Simulation summary

Q: What does r2SCAN give for La5Tc2O12 (#12)?
A: The number of 5d electrons per lanthanum atom in filled states is 1.1, the centre of gravity of the occupied La 5d states with respect to the top of the valence band is -3.26 eV, the number of 4f electrons per lanthanum atom in filled states is 0.2, the centre of gravity of the occupied La 4f states with respect to the top of the valence band is -2.33 eV, the number of 4d electrons per technetium atom in filled states is 4.7 and the centre of gravity of the occupied Tc 4d states with respect to the top of the valence band is -4.02 eV.

Task: estimate the r2SCAN result for BiGaSbO6 (#163).
Answer: number of 6s electrons per bismuth atom in filled states 1.5, Bi 6s-band center vs. EF (occupied states) -8.83 eV, number of 6p electrons per bismuth atom in filled states 1.2, Bi 6p-band center vs. EF (occupied states) -4.67 eV, number of 4s electrons per gallium atom in filled states 0.5 and Ga 4s-band center vs. EF (occupied states) -6.44 eV

Task: estimate the r²SCAN+rVV10 result for Rb6Au2ICl3 (#12).
Answer: number of 3p electrons per chlorine atom in filled states 5.8 and centre of gravity of the occupied Cl 3p states with respect to the top of the valence band -2.01 eV

Q: What does r2SCAN give for ScMnPdPt (#47)?
A: The number of 5d electrons per platinum atom in filled states is 9.0 and the Pt 5d-band center vs. EF (occupied states) is -3.89 eV.

Q: What does r2SCAN give for Sc2Rh4Pt2B (#139)?
A: The number of 3d electrons per scandium atom in filled states is 1.8, the Sc 3d-band center vs. EF (occupied states) is -2.58 eV, the number of 4d electrons per rhodium atom in filled states is 8.3, the Rh 4d-band center vs. EF (occupied states) is -2.59 eV, the number of 5d electrons per platinum atom in filled states is 8.8 and the Pt 5d-band center vs. EF (occupied states) is -3.87 eV.

Q: What does r²SCAN+rVV10 give for C15H13Cl2CoN5S (#2)?
A: The number of 3d electrons per cobalt atom in filled states is 7.3, the centre of gravity of the occupied Co 3d states with respect to the top of the valence band is -2.10 eV, the number of 2p electrons per carbon atom in filled states is 2.7, the centre of gravity of the occupied C 2p states with respect to the top of the valence band is -5.59 eV, the number of 2p electrons per nitrogen atom in filled states is 2.9 and the centre of gravity of the occupied N 2p states with respect to the top of the valence band is -5.83 eV.

Q: What does r2SCAN give for La4Cu2N (#12)?
A: The number of 5d electrons per lanthanum atom in filled states is 2.1, the La 5d-band center vs. EF (occupied states) is -1.66 eV, the number of 4f electrons per lanthanum atom in filled states is 0.2, the La 4f-band center vs. EF (occupied states) is -1.70 eV, the number of 3d electrons per copper atom in filled states is 9.7 and the Cu 3d-band center vs. EF (occupied states) is -3.13 eV.

Q: What does r2SCAN give for MgPt2Ga (#139)?
A: The number of 5d electrons per platinum atom in filled states is 9.1, the Pt 5d-band center vs. EF (occupied states) is -3.94 eV, the number of 4s electrons per gallium atom in filled states is 1.3, the Ga 4s-band center vs. EF (occupied states) is -7.63 eV, the number of 4p electrons per gallium atom in filled states is 2.6 and the Ga 4p-band center vs. EF (occupied states) is -4.55 eV.

Q: What does r²SCAN+rVV10 give for C5H8N2 (#14)?
A: The number of 2p electrons per carbon atom in filled states is 2.8, the centre of gravity of the occupied C 2p states with respect to the top of the valence band is -5.06 eV, the number of 1s electrons per hydrogen atom in filled states is 0.6, the centre of gravity of the occupied H 1s states with respect to the top of the valence band is -5.43 eV, the number of 2p electrons per nitrogen atom in filled states is 3.3 and the centre of gravity of the occupied N 2p states with respect to the top of the valence band is -4.14 eV.

Task: estimate the r2SCAN result for NiRuGaAl (#47).
Answer: number of 3d electrons per nickel atom in filled states 8.9, Ni 3d-band center vs. EF (occupied states) -2.37 eV, number of 4d electrons per ruthenium atom in filled states 7.6, Ru 4d-band center vs. EF (occupied states) -2.97 eV, number of 4s electrons per gallium atom in filled states 1.0 and Ga 4s-band center vs. EF (occupied states) -8.21 eV

Task: estimate the r2SCAN result for Zr3Ni2AuZn3 (#189).
Answer: number of 3d electrons per zinc atom in filled states 9.9 and Zn 3d-band center vs. EF (occupied states) -7.36 eV

Task: estimate the r2SCAN result for Ta5Ge3C (#193).
Answer: number of 5d electrons per tantalum atom in filled states 4.1, Ta 5d-band center vs. EF (occupied states) -3.26 eV, number of 4s electrons per germanium atom in filled states 1.3, Ge 4s-band center vs. EF (occupied states) -10.10 eV, number of 4p electrons per germanium atom in filled states 2.9 and Ge 4p-band center vs. EF (occupied states) -4.29 eV